formula & symmetry & functional & result \\
\hline
PbTiSe3 & Pm-3m & PET-MAD-S 1.6 (machine-learned potential) & cell volume V 124.2 Å³; number of formula units Z 1; volume per atom 24.85 Å³ \\
CaV$_{2}$(PO$_{4}$)$_{2}$F$_{2}$ & C2 & r²SCAN+U & conventional cell volume (Z = 2) 363.9 Å³ \\
ZrTiPd & P4/nmm & HSE06 & cell volume V 107.4 Å³; number of atoms in the cell 6; volume per atom 17.90 Å³ \\
InBAl$_{2}$P$_{4}$ & Pmm2 & PBEsol & cell volume V 151.2 Å³; number of atoms in the cell 8 \\
SnTeS$_{4}$ & P2/m & PET-OMat-S+D3(BJ) (machine-learned potential) & volume of the conventional unit cell (Z = 1) 139.7 Å³ \\
HfZr$_{5}$Fe$_{8}$In$_{2}$ & C2/m & PBEsol & volume of the conventional unit cell 477.6 Å³; number of atoms in the cell 32; volume per atom 14.92 Å³ \\
PdRu$_{7}$Si$_{4}$ & I-42m & mBEEF & unit cell volume (Z = 2) 344.4 Å³ \\
zircon-type ZrSiO$_{4}$ & - & HSEsol & unit cell volume 257.2 Å³; number of formula units Z 4 \\
Rh3In2S2 & R-3m & PBEsol & volume of the unit cell (hexagonal axes) 365.5 Å³; number of formula units Z 3; volume per atom 17.41 Å³ \\
Cd$_{4}$Sn$_{2}$SeTe$_{5}$ & P3m1 & PBEsol & unit cell volume 328.8 Å³; number of atoms in the cell 12 \\
Mg$_{5}$NpN$_{5}$ & C2/m & r²SCAN & volume of the unit cell 265.3 Å³; number of formula units Z 2 \\
Zr$_{3}$In$_{4}$ & P4/mbm & PBEsol & unit cell volume 323.3 Å³; number of atoms in the cell 14; volume per atom 23.09 Å³ \\
Ti2Cr2N3 & I4/mmm & PET-OMat-S (machine-learned potential) & cell volume V 140.2 Å³; number of atoms in the cell 14 \\
GeHgSTe & P4/mmm & PBE & volume of the unit cell (4 atoms) 100.5 Å³ \\
ZnTe$_{2}$ & P-42$_{1}$m & r²SCAN+rVV10 & cell volume 188.5 Å³; number of formula units Z 2 \\
TiV5Mo2 & I4/mmm & PBEsol & unit cell volume (16 atoms) 221.8 Å³ \\
NaBaZrNbO$_{6}$ & F-43m & SevenNet-0 (machine-learned potential) & unit-cell volume (Z = 4) 568.3 Å³; volume per atom 14.21 Å³ \\
Ba$_{2}$In$_{2}$O$_{5}$ & Ama2 & r²SCAN+U & unit cell volume (72 atoms) 1228 Å³; volume per atom 17.06 Å³ \\
MgZnS$_{2}$ & P-4m2 & r²SCAN & unit-cell volume 84.11 Å³; number of formula units Z 1 \\
LuCo$_{7}$O$_{12}$ & Immm & PBE+U & volume of the unit cell 364.0 Å³; number of formula units Z 2 \\
L12 TiPt3 & Pm-3m & PBEsol & volume of the conventional unit cell 59.24 Å³; number of formula units Z 1 \\
Sc3AsSe & P21/m & r²SCAN & cell volume (Z = 2) 218.0 Å³; volume per atom 21.80 Å³ \\
CsAgCdTe$_{2}$ & I-4m2 & mBEEF & unit cell volume (10 atoms) 353.8 Å³ \\
CsRbK$_{2}$Cl$_{4}$ & P2/m & rSCAN & volume of the conventional unit cell 279.8 Å³; number of formula units Z 1 \\